Simulation summary

K₂YO₆Br (Fm3̄m) / GGA-PBEsol (remark: doubtful) / static dielectric constant: 17.4
Ra₃AmTa₂O₉ (P3̄m1) / r²SCAN / formation energy: -3.17 eV per atom